1. CaAu4Cd2 (I4/mmm): r²SCAN+SOC density of states within about 0.2 eV of the Fermi level 0.263 states/eV per atom